{"compound": "RuCuZn4", "space_group": "Cmmm, #65", "method": "DFT-r2SCAN", "plasma frequency [eV]": 4.66, "rms Fermi velocity [×10⁵ m/s]": 6.22, "resistivity times mean free path [×10⁻¹⁶ Ω m²]": 15.3, "lowest plasma frequency [eV]": 3.75, "highest plasma frequency [eV]": 5.91, "resistivity times mean free path along best axis [×10⁻¹⁶ Ω m²]": 10.2}
{"compound": "Ba2YInS5", "space_group": "Cmc21, #36", "system": "free holes", "method": "r²SCAN+SOC", "Seebeck coefficient at 900 K (doping 1e+18 per cm³) [μV/K]": 741, "Seebeck coefficient at 900 K (doping 1e+19 per cm³) [μV/K]": 543, "Seebeck coefficient at 900 K (doping 1e+20 per cm³) [μV/K]": 348, "Seebeck coefficient at 900 K (doping 1e+21 per cm³) [μV/K]": 171}
{"compound": "70.2Ta2O5–24.6HfO2–5.3Al2O3 glass (mol%)", "method": "r²SCAN+rVV10", "remark": "a learned potential made the glass; this method failed its lab check; its conductivities tend to be low", "Allen-Feldman thermal conductivity (100 K) [W/(m K)]": 0.348, "Allen-Feldman thermal conductivity (150 K) [W/(m K)]": 0.463, "Allen-Feldman thermal conductivity (200 K) [W/(m K)]": 0.547, "Allen-Feldman thermal conductivity (250 K) [W/(m K)]": 0.610, "Allen-Feldman thermal conductivity (400 K) [W/(m K)]": 0.722, "Allen-Feldman thermal conductivity (500 K) [W/(m K)]": 0.760}
{"compound": "La4P3O4", "space_group": "Amm2, #38", "method": "DFT-r2SCAN", "states at the Fermi level [per eV per atom]": 0.069}
{"compound": "ZnCoTi(PO4)3", "space_group": "R3c", "method": "r²SCAN+U", "mean on site force constant (Zn) [N/m]": 94, "mean on site force constant (Co) [N/m]": 264, "mean on site force constant (Ti) [N/m]": 404, "mean on site force constant (P) [N/m]": 954, "mean on site force constant (O) [N/m]": 342}
{"compound": "CaAgAuAl2", "space_group": "Imm2", "method": "DFT-r2SCAN", "plasma frequency [eV]": 6.21, "rms Fermi velocity [×10⁵ m/s]": 8.22, "resistivity times mean free path [×10⁻¹⁶ Ω m²]": 11.0, "lowest plasma frequency [eV]": 5.46, "highest plasma frequency [eV]": 6.78, "resistivity times mean free path along best axis [×10⁻¹⁶ Ω m²]": 9.47}
{"compound": "RbCeGeS4", "space_group": "P21/m", "method": "r²SCAN+rVV10 shifted to the HSE06 gap", "refractive index at long wavelengths": 2.04, "electronic permittivity": 4.17, "refractive index at 589 nm": 2.09, "birefringence at long wavelengths": 0.072, "birefringence at 589 nm": 0.082, "Abbe number": 30}
{"compound": "SiSn", "space_group": "P63mc", "method": "MS2", "volume [Å³/atom]": 27.1}
{"compound": "Rb2GeS3", "space_group": "C2/m, #12", "system": "fluorine-for-sulfur substitution, Wyckoff 4i, x = 0.39, y = 0, z = 0.59, growth conditions giving the defect its lowest formation energy", "method": "r²SCAN+rVV10 with HSE06 band edges", "formation energy with Fermi level at valence band top (charge +1) [eV]": -0.95, "formation energy with Fermi level at valence band top (charge 0) [eV]": 1.47, "formation energy with Fermi level at valence band top (charge -1) [eV]": 3.46}
{"compound": "Mg2Zn4S2TeSe3", "space_group": "C2, #5", "method": "DFT-r2SCAN", "calculated band gap [eV]": 2.05}
{"compound": "AuCrGeS3", "space_group": "Cmcm, #63", "method": "r²SCAN shifted to the HSE06 gap", "calculated onset above band gap [eV]": 0.58, "onset of direct absorption at 10 per μm [eV]": 1.56, "direct absorption at 589 nm [per μm]": 17, "efficiency of an ideal solar cell 0.5 μm thick by direct absorption [%]": 15.1}
{"compound": "Y2TeS2", "space_group": "Immm", "system": "electrons", "method": "HSE06+SOC", "highest power factor over relaxation time (with a coefficient of at least 100 microvolt per K, 300 K) [×10¹⁰ W/(m K² s)]": 12}
{"compound": "InSn3Se4", "space_group": "P4/mmm, #123", "method": "r²SCAN+rVV10", "states at the Fermi level [per eV per atom]": 0.17}
{"compound": "chromium(III) chloride", "space_group": "C2/m, #12", "method": "r²SCAN0", "formation energy [eV/atom]": -1.64, "measured": "formation enthalpy = -136.2 kcal/mol, or -1.477 eV/atom (violet form)"}
{"compound": "Nowotny–Juza lithium zinc nitride", "system": "free holes", "method": "HSE06+SOC", "Seebeck coefficient at 600 K (doping 1e+18 per cm³) [μV/K]": 698, "Seebeck coefficient at 600 K (doping 1e+19 per cm³) [μV/K]": 500, "Seebeck coefficient at 600 K (doping 1e+20 per cm³) [μV/K]": 304, "Seebeck coefficient at 600 K (doping 1e+21 per cm³) [μV/K]": 128}
{"compound": "K3MnRh3S8", "space_group": "R-3m, #166", "method": "DFT-r2SCAN", "distance to the next valence band of its spin [eV]": 0.00}
{"compound": "Th8In", "space_group": "I4/mmm, #139", "method": "DFT-r2SCAN", "volume [Å³/atom]": 31.8}
{"compound": "monoclinic sodium antimony disulfide", "system": "nitrogen-for-sulfur substitution", "method": "r²SCAN with HSE06 band edges", "transition level above valence band (0/-1) [eV]": 0.02, "transition level below conduction band (0/-1) [eV]": 1.56}
{"compound": "C15H9BrClN2O3Re", "space_group": "P-1, #2", "method": "r²SCAN+rVV10", "electrons per atom (filled shells, C 2p)": 2.6, "band centre from the valence band top (filled shells, C 2p) [eV]": -5.29, "electrons per atom (filled shells, O 2p)": 4.4, "band centre from the valence band top (filled shells, O 2p) [eV]": -5.79, "electrons per atom (filled shells, Br 4p)": 5.6, "band centre from the valence band top (filled shells, Br 4p) [eV]": -1.24}
{"compound": "monolayer MoS2/Mo (110)", "method": "r²SCAN+rVV10", "unrelaxed work of separation [J/m²]": 1.869, "spacing [Å]": 2.345, "work function of the contact [eV]": 4.700, "change of vacuum level on adding the sheet [eV]": 0.171}
{"compound": "KLaO2", "space_group": "R-3m, #166", "system": "temp. 300 K", "method": "DFT-r2SCAN", "frequency below which heat is carried in 100 nm grains (50%) [cm-1]": 88, "frequency below which heat is carried in 100 nm grains (90%) [cm-1]": 239}
{"compound": "α-strontium aluminate", "system": "free holes", "method": "r²SCAN+SOC", "remark": "The holes are so heavy that they may hop rather than move in bands, which the calculation assumes", "Seebeck coefficient at 600 K (doping 1e+18 per cm³) [μV/K]": 779, "Seebeck coefficient at 600 K (doping 1e+19 per cm³) [μV/K]": 580, "Seebeck coefficient at 600 K (doping 1e+20 per cm³) [μV/K]": 383, "Seebeck coefficient at 600 K (doping 1e+21 per cm³) [μV/K]": 191}
{"compound": "amorphous Al2SiO5", "system": "interstitial Li, mean over sites", "method": "DFT-r2SCAN", "remark": "the same calculation in HSE06 failed its lab check; a learned potential made the glass", "transition level above valence band (+1/0) [eV]": 4.51}
{"compound": "Ba4Pd", "space_group": "I4/mmm, #139", "method": "r²SCAN+rVV10", "mean Bader basin volume (Ba) [Å³]": 54.0, "mean Bader basin volume (Pd) [Å³]": 46.1}
{"compound": "Sr5Si6", "space_group": "Cmmm, #65", "method": "DFT-r2SCAN", "unscreened plasma energy of free electrons [eV]": 2.66, "least unscreened plasma energy over polarisations [eV]": 1.48, "lowest plasmon [eV]": 12.49, "sunlight absorbed by an opaque piece [%]": 60, "daylight through a 10 nm film [%]": 48, "width of hyperbolic range [eV]": 0.00}
{"compound": "ScCu6Ga4", "space_group": "P-6m2, #187", "method": "DFT-r2SCAN", "states at the Fermi level [per eV per atom]": 0.32}
{"compound": "In2SnBi2", "space_group": "C2/m, #12", "method": "r²SCAN+rVV10", "interband ε2 (0.5 eV)": 101, "interband ε2 (0.75 eV)": 42, "interband ε2 (1 eV)": 23, "interband ε2 (1.25 eV)": 21, "interband ε2 (1.5 eV)": 20, "interband ε2 (2 eV)": 19}
{"compound": "Ag3In(AsO4)2", "space_group": "C2/m, #12", "method": "r²SCAN shifted to the HSE06 gap", "calculated onset above band gap [eV]": 0.96, "onset of direct absorption at 10 per μm [eV]": 4.58, "direct absorption at 589 nm [per μm]": 0.00, "efficiency of an ideal solar cell 0.5 μm thick by direct absorption [%]": 6.3}
{"compound": "Ca2Zn16Al", "space_group": "R3m, #160", "method": "DFT-r2SCAN", "volume [Å³/atom]": 15.9}
{"compound": "SrAs2O6", "space_group": "P-31m, #162", "system": "lithium-for-strontium substitution, in the growth limit that most favours this defect", "method": "r²SCAN with HSE06 band edges", "formation energy with Fermi level at valence band top (charge 0) [eV]": 2.08, "formation energy with Fermi level at valence band top (charge -1) [eV]": 3.62}
{"compound": "Zr5Sn2Si2", "space_group": "Cmce, #64", "method": "DFT-r2SCAN", "states at the Fermi level [per eV per atom]": 0.59}
{"compound": "antiperovskite Ca3SnO", "method": "DFT-PBEsol", "lowest optical phonon at the zone centre (negative if imaginary) [cm⁻¹]": 115.2}